Al₅AgTi (space group P4/mmm); EAM (force field); conventional cell volume 129.4 Å³; number of atoms in the cell 7
A15 V₃Si (space group Pm3̄n); DFT-PBEsol; conventional cell volume 100.5 Å³; number of atoms in the cell 8